DFT results

Compound & Space group & Theory & Cell volume [Å³] & Number of atoms in the cell \\
\hline
Mo & Fm-3m & PBEsol & 62.27 & 4 \\